Simulation summary

DFT-r2SCAN gives Li2PaWO6 [P-1] a Li root mean square displacement (1D RMSD) at 298 K of 0.121 angstrom, a Pa root mean square displacement (1D RMSD) at 298 K of 0.064 angstrom, a W root mean square displacement (1D RMSD) at 298 K of 0.060 angstrom and an O root mean square displacement (1D RMSD) at 298 K of 0.092 angstrom.
r2SCAN+rVV10 predicts that Bi4Al3Ta3 [P4/mmm] has a magnetic moment of 0.00 Bohr magnetons per atom.